Calculated properties

crystal & symmetry & functional & remark & result \\
\hline
AsClSe & P2$_{1}$/m & rev-vdW-DF2 & - & cell volume V (6 atoms) 149.4 Å³; volume per atom 24.89 Å³ \\
O$_{5}$WZr & Pm & PET-MAD-S 1.6 (machine-learned potential) & - & conventional cell volume 94.92 Å³; number of formula units Z 1 \\
BeCdHgS$_{3}$ & P3m1 & PET-OMat-S (machine-learned potential) & - & unit-cell volume 133.5 Å³; number of atoms in the cell 6 \\
As$_{2}$Ir$_{2}$Sr & I4/mmm & hybrid DFT (HSE06) & - & conventional cell volume (Z = 2) 199.4 Å³ \\
Co$_{5}$Fe$_{2}$Na$_{2}$Ni$_{3}$P$_{6}$ & P$\bar{4}$m2 & DFT (r2SCAN) & - & cell volume V (18 atoms) 231.7 Å³; volume per atom 12.87 Å³ \\
EuIr$_{2}$O$_{12}$Sr$_{7}$ & R32 & DFT (r2SCAN) & - & unit cell volume (hexagonal axes) 966.9 Å³; number of atoms in the cell 66 \\
Ca$_{2}$Cd$_{5}$Mg$_{4}$ & Ibam & DFT (PBEsol) & - & unit cell volume (44 atoms) 1034 Å³; volume per atom 23.51 Å³ \\
tetragonal Ge$_{2}$Mo & - & DFT (PBEsol) & - & cell volume V (Z = 2) 89.00 Å³ \\
half-Heusler BiLuPt & - & LAK & - & unit-cell volume (Z = 4) 304.0 Å³ \\
Rb$_{2}$SiTe$_{5}$ & I4/mcm & DFT (r2SCAN) & - & unit-cell volume (Z = 4) 1192 Å³ \\
Co3Cu2Al8 & Cmmm & DFT (r2SCAN) & - & volume of the conventional unit cell (26 atoms) 366.6 Å³ \\
Al$_{5}$Cd & P$\bar{1}$ & MACE-MPA-0 (machine-learned potential) & doubtful & cell volume V 105.8 Å³; number of formula units Z 1 \\